1. GaGeO$_3$ (P-31m): r²SCAN volume of the unit cell (Z = 2) 126.0 Å³
2. ReMoB$_4$ (P-6m2): r²SCAN unit cell volume (6 atoms) 55.68 Å³, volume per atom 9.280 Å³
3. TiWTa (Amm2): HSE06 unit cell volume 201.2 Å³, number of atoms in the cell 12, volume per atom 16.77 Å³
4. ScZr3O (Pm-3m): MS-PBEl volume of the conventional unit cell 94.85 Å³, number of formula units Z 1
5. Zr$_4$Hf$_2$B$_3$C (C2): r²SCAN cell volume V 331.1 Å³, number of formula units Z 2
6. Y$_2$S$_2$Te (P-3m1): r2SCAN-L unit-cell volume 131.7 Å³, number of atoms in the cell 5, volume per atom 26.35 Å³
7. HfIn$_2$N$_2$ (P-3m1): r²SCAN conventional cell volume 86.55 Å³, number of formula units Z 1
8. Be$_4$Mg$_2$PN$_3$ (Cm): GGA-PBEsol cell volume (20 atoms) 189.2 Å³